rhombohedral CuAsBr in R-3m was studied in r2SCAN+rVV10, where its mean Bader charge (Cu) equals 0.49 e, its mean Bader charge (As) equals 0.00 e and its mean Bader charge (Br) equals -0.49 e.
Within DFT (r2SCAN), orthorhombic barium gallium silicide (Ba2GaSi3) in Fmmm is found to have a plasma frequency of 3.64 eV, a rms Fermi velocity of 5.35 ×10⁵ m/s, a resistivity times mean free path of 20.9 ×10⁻¹⁶ Ω m², a lowest plasma frequency of 2.18 eV, a highest plasma frequency of 4.19 eV and a resistivity times mean free path along best axis of 16.1 ×10⁻¹⁶ Ω m².
Within DFT (r2SCAN), a (100)-oriented surface of monoclinic scandia (terminated by half a layer of O, with ScO beneath) is found to have a surface energy of 1.20 J/m².
NaNbO3 in Pmn21 was studied in r2SCAN shifted to the HSE06 gap, where its refractive index at long wavelengths equals 2.16, its electronic permittivity equals 4.67, its refractive index at 589 nm equals 2.24, its birefringence at long wavelengths equals 0.068, its birefringence at 589 nm equals 0.085 and its Abbe number equals 20.
tetragonal lanthanum rhodium gold arsenide (La2Rh3AuAs4) in P-4m2 was studied in DFT (r2SCAN), where its resistivity times mean free path along worst axis equals 33.2 ×10⁻¹⁶ Ω m².
Zr24W7ReN48 in Cm was studied in DFT (r2SCAN), where its density equals 7.21 g/cm³ and its cohesive energy equals 6.77 eV/atom.
Within DFT (r2SCAN), cubic Y-Rh-Pd-Zn compound YRhPdZn in F-43m is found to have an interband ε2 (0.5 eV) of 96, an interband ε2 (0.75 eV) of 37, an interband ε2 (1 eV) of 26, an interband ε2 (1.25 eV) of 24, an interband ε2 (1.5 eV) of 20 and an interband ε2 (2 eV) of 16.
Within DFT (PBEsol), tetragonal cadmium tin zinc telluride (CdSnZn2Te4) in I-4 (+1.5% strain along the [001] axis, no transverse cell relaxation) is found to have a lowest optical phonon at the zone centre (negative if imaginary) of 27.73 cm⁻¹.
orthorhombic Ta-Mn-Al compound Ta5Mn6Al in Immm was studied in r2SCAN + spin-orbit coupling, where its spin magnetisation equals 0.12 T.
monoclinic Ti6Sr2O11N2 in Cm was studied in r2SCAN shifted to the HSE06 gap, where its refractive index at long wavelengths equals 2.31, its electronic permittivity equals 5.34, its refractive index at 589 nm equals 2.43, its birefringence at long wavelengths equals 0.179, its birefringence at 589 nm equals 0.251 and its Abbe number equals 14.
AgMo6Se8 Chevrel phase was studied in HSE03+SOC, where its density of states within about 0.4 eV of the Fermi level equals 0.456 states/eV per atom.
Within r2SCAN+D3(BJ), C4H3BrN2 in P21/c (at 3 GPa) is found to have an electron effective mass of 2.99 electron masses.